First-principles data

HISS+SOC gives Pb2SrHf2O7 [I4/mmm, no. 139] a CBM effective mass of 0.63 m_e.

DFT-r2SCAN predicts that monoclinic WO3 [P21/c] (+1.5% biaxial strain in the (010) plane) has a CBM effective mass of 0.37 m_e. Experimentally, unstrained WO3 (P21/c) has an electron mass of 0.9 m_e (298 K, approximate value).